First-principles data

1. wurtzite AlN (P63mc), O_i defect, growth conditions giving the lowest defect formation energy: r²SCAN with HSE06 band edges formation energy with Fermi level at valence band top (charge +2) 4.18 eV, formation energy with Fermi level at valence band top (charge +1) 4.15 eV, formation energy with Fermi level at valence band top (charge 0) 5.35 eV, formation energy with Fermi level at valence band top (charge -1) 9.18 eV, formation energy with Fermi level at valence band top (charge -2) 12.10 eV